Calculated properties

Calculations on LaPd2Al [R-3m] with TM yield a volume of the conventional unit cell (hexagonal axes, Z = 3) of 245.1 Å³.
Calculations on TaNb₄Si₃ [I4/mcm] with r2SCAN yield a volume of the conventional unit cell (Z = 4) of 513.3 Å³.
With PET-MAD-S 1.6 (machine-learned potential), we obtain for ZrTaAlC [P-3m1] a volume of the conventional unit cell of 125.9 Å³, a number of formula units Z of 2 and a volume per atom of 15.74 Å³.
With r2SCAN+rVV10, we obtain for SnGeSe₃ [P2₁/c] a unit cell volume (Z = 4) of 549.4 Å³.
With r2SCAN, we obtain for Pt₂ZnGa [P4/mmm] a unit cell volume (4 atoms) of 57.64 Å³.
With PBEsol, we obtain for NbMoCo4 [F-43m] a unit-cell volume (Z = 4) of 285.0 Å³ and a volume per atom of 11.88 Å³.
With r2SCAN, we obtain for Sn2Pb3Si3 [Amm2] a volume of the unit cell (16 atoms) of 500.1 Å³ and a volume per atom of 31.26 Å³.
With r2SCAN+D4, we obtain for As₂Te₂Se [C2/m] a unit cell volume of 561.6 Å³ and a number of formula units Z of 4.